Computed values

When hexagonal SrIn2As2 [P6_3/mmc] is calculated with Boltzmann equation in r2SCAN+rVV10, the Wigner coherence term as a fraction of the total lattice thermal conductivity at 300 K (r2SCAN, Boltzmann transport) is 2.00 % and the r2SCAN BTE mode-averaged phonon linewidth normalized by frequency at 300 K is 0.90 %.

When monoclinic Ti(SeO3)2 [P2_1/c] is calculated with Boltzmann equation in r2SCAN, the Wigner coherence term as a fraction of the total lattice thermal conductivity at 300 K (r2SCAN, Boltzmann transport) is 36.03 %, the κph anisotropy (most conductive over least conductive direction) at T = 300 K in r2SCAN is 1.69, the lattice thermal conductivity along the least conductive direction at 300 K (r2SCAN) is 1.08 W m-1 K-1, the average frequency-normalised phonon broadening at 300 K at the r2SCAN level is 5.2 % and the average κL at 300 K (BTE, r2SCAN) is 1.47 W m-1 K-1.

We ran Boltzmann equation in r2SCAN on B1 InN and found that its Wigner coherence term as a fraction of the total lattice thermal conductivity at 300 K (r2SCAN, Boltzmann transport) is 2.00 %, its lattice thermal conductivity anisotropy ratio κ_max/κ_min at 300 K (BTE, r2SCAN) is 1.00, its smallest principal value of the lattice thermal conductivity tensor at 300 K from the Boltzmann transport equation with r²SCAN is 14.57 W m-1 K-1, its r2SCAN BTE mode-averaged phonon linewidth normalized by frequency at 300 K is 4.60 %, its average κL at 300 K (BTE, r2SCAN) is 14.57 W m-1 K-1 and its direction-averaged κL (r2SCAN, 300 K, 20 nm grains) is 5.41 W m-1 K-1. In the lab, InN (P63mc) shows a thermal conductivity of 1.2 W/(cm K).

When Bi3ScS6 [R-3] is calculated with Boltzmann equation in r2SCAN, the Wigner coherence term as a fraction of the total lattice thermal conductivity at 300 K (r2SCAN, Boltzmann transport) is 28.36 %, the lattice thermal conductivity anisotropy ratio κ_max/κ_min at 300 K (BTE, r2SCAN) is 1.11, the smallest principal value of the lattice thermal conductivity tensor at 300 K from the Boltzmann transport equation with r²SCAN is 1.08 W m-1 K-1, the r2SCAN BTE mode-averaged phonon linewidth normalized by frequency at 300 K is 5.99 % and the average κL at 300 K (BTE, r2SCAN) is 1.16 W m-1 K-1.

When orthorhombic ordered Ga0.2Al0.8Sb [Imm2] is calculated with Boltzmann equation in r2SCAN, the Wigner coherence term as a fraction of the total lattice thermal conductivity at 300 K (r2SCAN, Boltzmann transport) is 0.44 %, the lattice thermal conductivity anisotropy ratio κ_max/κ_min at 300 K (BTE, r2SCAN) is 1.31, the smallest principal value of the lattice thermal conductivity tensor at 300 K from the Boltzmann transport equation with r²SCAN is 33.20 W m-1 K-1, the r2SCAN BTE mode-averaged phonon linewidth normalized by frequency at 300 K is 0.30 % and the average κL at 300 K (BTE, r2SCAN) is 38.02 W m-1 K-1.

We ran Boltzmann equation in r2SCAN+rVV10 on tetragonal ordered Mg0.5Cd0.25Zn0.25Se [I-42m] and found that its Wigner coherence term as a fraction of the total lattice thermal conductivity at 300 K (r2SCAN, Boltzmann transport) is 1.30 %, its lattice thermal conductivity anisotropy ratio κ_max/κ_min at 300 K (BTE, r2SCAN) is 1.21, its smallest principal value of the lattice thermal conductivity tensor at 300 K from the Boltzmann transport equation with r²SCAN is 6.27 W m-1 K-1, its r2SCAN BTE mode-averaged phonon linewidth normalized by frequency at 300 K is 0.92 % and its average κL at 300 K (BTE, r2SCAN) is 7.16 W m-1 K-1.

When rhombohedral LuBiO3 [R3c] is calculated with Boltzmann equation in r2SCAN, the Wigner coherence term as a fraction of the total lattice thermal conductivity at 300 K (r2SCAN, Boltzmann transport) is 10.66 %, the κph anisotropy (most conductive over least conductive direction) at T = 300 K in r2SCAN is 1.01, the lattice thermal conductivity along the least conductive direction at 300 K (r2SCAN) is 3.46 W m-1 K-1, the average frequency-normalised phonon broadening at 300 K at the r2SCAN level is 4.1 % and the average κL at 300 K (BTE, r2SCAN) is 3.47 W m-1 K-1.

We ran Boltzmann equation in r2SCAN on hexagonal ScGaO3 [P6_3cm] and found that its Wigner coherence term as a fraction of the total lattice thermal conductivity at 300 K (r2SCAN, Boltzmann transport) is 6.19 %, its lattice thermal conductivity anisotropy ratio κ_max/κ_min at 300 K (BTE, r2SCAN) is 1.04, its smallest principal value of the lattice thermal conductivity tensor at 300 K from the Boltzmann transport equation with r²SCAN is 13.05 W m-1 K-1, its r2SCAN BTE mode-averaged phonon linewidth normalized by frequency at 300 K is 1.74 % and its average κL (r2SCAN, 300 K) is 13.22 W m-1 K-1.

We ran Boltzmann equation in r2SCAN on monoclinic ordered MgSiAs1.5P0.5 [C2] and found that its Wigner coherence term as a fraction of the total lattice thermal conductivity at 300 K (r2SCAN, Boltzmann transport) is 0.32 %, its lattice thermal conductivity anisotropy ratio κ_max/κ_min at 300 K (BTE, r2SCAN) is 1.08, its smallest principal value of the lattice thermal conductivity tensor at 300 K from the Boltzmann transport equation with r²SCAN is 17.09 W m-1 K-1, its average frequency-normalised phonon broadening at 300 K at the r2SCAN level is 0.6 % and its average κL (r2SCAN, 300 K) is 17.74 W m-1 K-1.

We ran Boltzmann equation in r2SCAN on orthorhombic Cs2SiAs2 [Ibam] and found that its Wigner coherence term as a fraction of the total lattice thermal conductivity at 300 K (r2SCAN, Boltzmann transport) is 6.00 %, its lattice thermal conductivity anisotropy ratio κ_max/κ_min at 300 K (BTE, r2SCAN) is 5.48, its smallest principal value of the lattice thermal conductivity tensor at 300 K from the Boltzmann transport equation with r²SCAN is 0.40 W m-1 K-1, its r2SCAN BTE mode-averaged phonon linewidth normalized by frequency at 300 K is 3.00 % and its average κL (r2SCAN, 300 K) is 1 W m-1 K-1.